{"compound": "pyrochlore V2Dy2O7", "method": "r2SCAN, for the best-conducting or the mean polarisation", "interband onset energy (interband ε₂ = 1, best-conducting or average polarisation) [eV]": 0.46}